Simulation summary

formula; symmetry; theory; unit cell volume (12 atoms) [Å³]
Mo2O2Br7Cl; P1, triclinic; HSE06+D3(BJ); 301.8